First-principles data

La2MgAu4Sn (P-3m1) by DFT (r2SCAN) -> zz component of the La electric-field-gradient tensor in its principal axis system -2.28 ×10²¹ V/m², EFG asymmetry parameter η at the La site 0.00, La quadrupolar coupling constant CQ (absolute value) 11.4 MHz, highest La NQR frequency 2.44 MHz, zz component of the Mg electric-field-gradient tensor in its principal axis system 3.05 ×10²¹ V/m², EFG asymmetry parameter η at the Mg site 0.00
Sn5InTe6 (C2/m, no. 12) by r²SCAN+rVV10 -> zz component of the In electric-field-gradient tensor in its principal axis system -0.74 ×10²¹ V/m², EFG asymmetry parameter η at the In site 0.03, In quadrupolar coupling constant CQ (absolute value) 13.7 MHz, highest In NQR frequency 2.29 MHz
CrMgK2F6 (I4/mmm, no. 139) by r²SCAN+U -> zz component of the K electric-field-gradient tensor in its principal axis system 0.60 ×10²¹ V/m², EFG asymmetry parameter η at the K site 0.00, K quadrupolar coupling constant CQ (absolute value) 0.871 MHz, highest K NQR frequency 0.436 MHz, zz component of the Mg electric-field-gradient tensor in its principal axis system -1.02 ×10²¹ V/m², EFG asymmetry parameter η at the Mg site 0.00
Rh6Ni8Ta (P-1, no. 2) by DFT (r2SCAN) -> zz component of the Ta electric-field-gradient tensor in its principal axis system 6.40 ×10²¹ V/m², EFG asymmetry parameter η at the Ta site 0.30, Ta quadrupolar coupling constant CQ (absolute value) 491 MHz, highest Ta NQR frequency 104 MHz
BaPt3 (R-3m) by DFT (r2SCAN) -> zz component of the Ba electric-field-gradient tensor in its principal axis system -15.5 ×10²¹ V/m², EFG asymmetry parameter η at the Ba site 0.00, Ba quadrupolar coupling constant CQ (absolute value) 88.2 MHz, highest Ba NQR frequency 44.1 MHz
PaRb3Ge2O8 (P-3m1, no. 164) by DFT (r2SCAN) -> zz component of the Pa electric-field-gradient tensor in its principal axis system 6.12 ×10²¹ V/m², EFG asymmetry parameter η at the Pa site 0.00, zz component of the Ge electric-field-gradient tensor in its principal axis system -10.7 ×10²¹ V/m², EFG asymmetry parameter η at the Ge site 0.00, Ge quadrupolar coupling constant CQ (absolute value) 50.5 MHz, highest Ge NQR frequency 8.42 MHz
BiGa2Au9 (P6/mmm, no. 191) by DFT (r2SCAN) -> zz component of the Ga electric-field-gradient tensor in its principal axis system 9.26 ×10²¹ V/m², EFG asymmetry parameter η at the Ga site 0.00, Ga quadrupolar coupling constant CQ (absolute value) 38.3 MHz, highest Ga NQR frequency 19.1 MHz, zz component of the Bi electric-field-gradient tensor in its principal axis system -3.93 ×10²¹ V/m², EFG asymmetry parameter η at the Bi site 0.00
Al7Cu2Hf3 (R-3m, no. 166) by DFT (r2SCAN) -> zz component of the Cu electric-field-gradient tensor in its principal axis system -0.08 ×10²¹ V/m², EFG asymmetry parameter η at the Cu site 0.00, Cu quadrupolar coupling constant CQ (absolute value) 0.432 MHz, highest Cu NQR frequency 0.216 MHz
NaScCr2O8·2H2O (C2/c) by DFT (r2SCAN) -> zz component of the Na electric-field-gradient tensor in its principal axis system -0.17 ×10²¹ V/m², EFG asymmetry parameter η at the Na site 0.74, Na quadrupolar coupling constant CQ (absolute value) 0.427 MHz, highest Na NQR frequency 0.232 MHz, zz component of the Sc electric-field-gradient tensor in its principal axis system 0.53 ×10²¹ V/m², EFG asymmetry parameter η at the Sc site 0.56
C11H16N2O4S (P21, no. 4) by r²SCAN+rVV10 -> zz component of the S electric-field-gradient tensor in its principal axis system -26.8 ×10²¹ V/m², EFG asymmetry parameter η at the S site 0.62, S quadrupolar coupling constant CQ (absolute value) 45.0 MHz, highest S NQR frequency 23.9 MHz
AgCdAsO4 (Fdd2) by DFT (r2SCAN) -> zz component of the Ag electric-field-gradient tensor in its principal axis system -9.98 ×10²¹ V/m², EFG asymmetry parameter η at the Ag site 0.67, zz component of the Cd electric-field-gradient tensor in its principal axis system 7.94 ×10²¹ V/m², EFG asymmetry parameter η at the Cd site 0.85, zz component of the As electric-field-gradient tensor in its principal axis system 3.07 ×10²¹ V/m², EFG asymmetry parameter η at the As site 0.05
YSc2In (P4/mmm) by DFT (r2SCAN) -> zz component of the In electric-field-gradient tensor in its principal axis system 2.21 ×10²¹ V/m², EFG asymmetry parameter η at the In site 0.00, In quadrupolar coupling constant CQ (absolute value) 41.3 MHz, highest In NQR frequency 6.88 MHz
C12H12NaO12Yb (C2221, no. 20) by r²SCAN+rVV10 -> zz component of the Na electric-field-gradient tensor in its principal axis system -0.62 ×10²¹ V/m², EFG asymmetry parameter η at the Na site 0.17, Na quadrupolar coupling constant CQ (absolute value) 1.56 MHz, highest Na NQR frequency 0.781 MHz
Ag2NiCoLa6 (R-3, no. 148) by DFT (r2SCAN) -> zz component of the La electric-field-gradient tensor in its principal axis system 7.79 ×10²¹ V/m², EFG asymmetry parameter η at the La site 0.86, La quadrupolar coupling constant CQ (absolute value) 38.8 MHz, highest La NQR frequency 7.65 MHz, zz component of the Co electric-field-gradient tensor in its principal axis system 0.47 ×10²¹ V/m², EFG asymmetry parameter η at the Co site 0.00
Bi3FeZr5 (P-62m, no. 189) by DFT (r2SCAN) -> zz component of the Fe electric-field-gradient tensor in its principal axis system -0.90 ×10²¹ V/m², EFG asymmetry parameter η at the Fe site 0.00
BaIn2CrF8 (P-1) by r²SCAN+U -> zz component of the Ba electric-field-gradient tensor in its principal axis system -7.31 ×10²¹ V/m², EFG asymmetry parameter η at the Ba site 0.17, Ba quadrupolar coupling constant CQ (absolute value) 41.7 MHz, highest Ba NQR frequency 21.0 MHz, zz component of the In electric-field-gradient tensor in its principal axis system -23.7 ×10²¹ V/m², EFG asymmetry parameter η at the In site 0.28
GaZnCa3 (Cmcm, no. 63) by DFT (r2SCAN) -> zz component of the Zn electric-field-gradient tensor in its principal axis system -0.58 ×10²¹ V/m², EFG asymmetry parameter η at the Zn site 0.05, Zn quadrupolar coupling constant CQ (absolute value) 1.71 MHz, highest Zn NQR frequency 0.513 MHz, zz component of the Ga electric-field-gradient tensor in its principal axis system 0.70 ×10²¹ V/m², EFG asymmetry parameter η at the Ga site 0.27
RhInI6 (C2, no. 5) by r²SCAN+rVV10 -> zz component of the In electric-field-gradient tensor in its principal axis system 1.99 ×10²¹ V/m², EFG asymmetry parameter η at the In site 0.30, In quadrupolar coupling constant CQ (absolute value) 37.1 MHz, highest In NQR frequency 6.14 MHz, zz component of the Rh electric-field-gradient tensor in its principal axis system 1.24 ×10²¹ V/m², EFG asymmetry parameter η at the Rh site 0.72
SnGaZnSc (Pmmm, no. 47) by DFT (r2SCAN) -> zz component of the Sn electric-field-gradient tensor in its principal axis system 16.0 ×10²¹ V/m², EFG asymmetry parameter η at the Sn site 0.24
Zr3Bi2Sb (Cmcm) by r²SCAN+rVV10 -> zz component of the Bi electric-field-gradient tensor in its principal axis system -35.6 ×10²¹ V/m², EFG asymmetry parameter η at the Bi site 0.21, Bi quadrupolar coupling constant CQ (absolute value) 363 MHz, highest Bi NQR frequency 60.3 MHz, zz component of the Sb electric-field-gradient tensor in its principal axis system -1.68 ×10²¹ V/m², EFG asymmetry parameter η at the Sb site 0.42
CrZr6Sb2 (P-62m, no. 189) by DFT (r2SCAN) -> zz component of the Cr electric-field-gradient tensor in its principal axis system 5.02 ×10²¹ V/m², EFG asymmetry parameter η at the Cr site 0.03, Cr quadrupolar coupling constant CQ (absolute value) 18.2 MHz, highest Cr NQR frequency 9.10 MHz, zz component of the Sb electric-field-gradient tensor in its principal axis system 2.06 ×10²¹ V/m², EFG asymmetry parameter η at the Sb site 0.08
Cr3Mn (P4/mmm) by DFT (r2SCAN) -> zz component of the Mn electric-field-gradient tensor in its principal axis system 0.49 ×10²¹ V/m², EFG asymmetry parameter η at the Mn site 0.00, Mn quadrupolar coupling constant CQ (absolute value) 3.92 MHz, highest Mn NQR frequency 1.18 MHz
AlGa3PtNi3 (R3, no. 146) by DFT (r2SCAN) -> zz component of the Ni electric-field-gradient tensor in its principal axis system -0.65 ×10²¹ V/m², EFG asymmetry parameter η at the Ni site 0.92, Ni quadrupolar coupling constant CQ (absolute value) 2.53 MHz, highest Ni NQR frequency 1.43 MHz, zz component of the Ga electric-field-gradient tensor in its principal axis system -6.21 ×10²¹ V/m², EFG asymmetry parameter η at the Ga site 0.09
CaNi3PtB (P6/mmm) by DFT (r2SCAN) -> zz component of the Ni electric-field-gradient tensor in its principal axis system -2.38 ×10²¹ V/m², Ni quadrupolar coupling constant CQ (absolute value) 9.34 MHz, highest Ni NQR frequency 4.67 MHz, EFG asymmetry parameter η at the B site 0.00
Y4PtPS2 (P2/m) by DFT (r2SCAN) -> zz component of the P electric-field-gradient tensor in its principal axis system 0.73 ×10²¹ V/m², EFG asymmetry parameter η at the P site 0.62
KAcSn2Cl8 (P-1) by r²SCAN+rVV10 -> zz component of the Sn electric-field-gradient tensor in its principal axis system -13.8 ×10²¹ V/m², EFG asymmetry parameter η at the Sn site 0.16
WIn2O6 (P2/c, no. 13) by DFT (r2SCAN) -> zz component of the W electric-field-gradient tensor in its principal axis system 24.0 ×10²¹ V/m², EFG asymmetry parameter η at the W site 0.53
Au2Cu (C2/m, no. 12) by DFT (r2SCAN) -> zz component of the Cu electric-field-gradient tensor in its principal axis system -1.20 ×10²¹ V/m², EFG asymmetry parameter η at the Cu site 0.00, Cu quadrupolar coupling constant CQ (absolute value) 6.39 MHz, highest Cu NQR frequency 3.20 MHz
Al12InMg16 (I-43m, no. 217) by DFT (r2SCAN) -> zz component of the In electric-field-gradient tensor in its principal axis system 0.00 ×10²¹ V/m², zz component of the Al electric-field-gradient tensor in its principal axis system 0.15 ×10²¹ V/m², EFG asymmetry parameter η at the Al site 0.49, Al quadrupolar coupling constant CQ (absolute value) 0.526 MHz, highest Al NQR frequency 0.151 MHz
CrB-type AlHf (Cmcm, no. 63) by DFT (r2SCAN) -> zz component of the Hf electric-field-gradient tensor in its principal axis system -22.4 ×10²¹ V/m², EFG asymmetry parameter η at the Hf site 0.45, Hf quadrupolar coupling constant CQ (absolute value) 1829 MHz, highest Hf NQR frequency 384 MHz, zz component of the Al electric-field-gradient tensor in its principal axis system 2.05 ×10²¹ V/m², EFG asymmetry parameter η at the Al site 0.26
YB2C (Pbam, no. 55) by DFT (r2SCAN) -> zz component of the Y electric-field-gradient tensor in its principal axis system 2.93 ×10²¹ V/m², EFG asymmetry parameter η at the Y site 0.76, zz component of the C electric-field-gradient tensor in its principal axis system 0.94 ×10²¹ V/m², EFG asymmetry parameter η at the C site 0.40
ZnK3Br5 (I4/mcm, no. 140) by r²SCAN+rVV10 -> zz component of the Zn electric-field-gradient tensor in its principal axis system -1.20 ×10²¹ V/m², EFG asymmetry parameter η at the Zn site 0.00, Zn quadrupolar coupling constant CQ (absolute value) 3.53 MHz, highest Zn NQR frequency 1.06 MHz